Computed values

When ZnBa₂Sb (space group No. 38) is calculated with r2SCAN+rVV10, the Bader partial charge averaged over Ba sites is 1.17 e, the Bader partial charge averaged over Zn sites is -0.79 e and the Bader partial charge averaged over Sb sites is -1.55 e. When Zn₄Cd₃Se₇ (space group No. 160) is calculated with DFT (PBEsol), the Debye temperature Θ_D from the average sound velocity is 223.9 K. We ran DFT (r2SCAN) on GaRuHf (space group No. 189) and found that its total magnetic moment per atom is 0.00 μB per atom. When Ba2MgPd3Sn4 (space group P-4m2) is calculated with DFT (r2SCAN), the bare conduction-electron plasma energy E_p is 4.29 eV, the minimum Drude plasma frequency over polarization directions is 3.18 eV, the lowest plasmon energy ħω_pl is 11.45 eV, the plasmonic figure of merit −ε′/ε″ at 633 nm is 0.71, the fraction of incident sunlight absorbed by an opaque specimen is 40 % and the light transmittance τ_v of a 10 nm layer is 48 %. When Al₁₂Si (space group No. 204) is calculated with DFT (r2SCAN), the absorption cross section per unit volume of a small sphere in water from 400 to 700 nm is 2.3 μm²/μm³ and the absorption cross section per unit volume of a small sphere in water from 700 to 1350 nm is 0.60 μm²/μm³. When Ir₂La₅Ge (space group No. 140) is calculated with DFT (r2SCAN), the imaginary part of the interband dielectric function at 3 eV is 14 and the imaginary part of the interband dielectric function at 5 eV is 8.3. We ran PET-OMat-S (machine-learned potential) on NbTa₃Zr₂N₂ (space group No. 99) and found that its cell volume per atom is 15.5 Å^3/atom. We ran r2SCAN+rVV10 with HSE06 band edges on a BaHBr (101) (P4/nmm)/RbLuO₂ (0001) (R3̄m) junction and found that its valence band offset ΔE_v (positive if lower in RbLuO₂) is -3.32 eV and its conduction band offset ΔE_c (positive if lower in RbLuO₂) is -4.41 eV.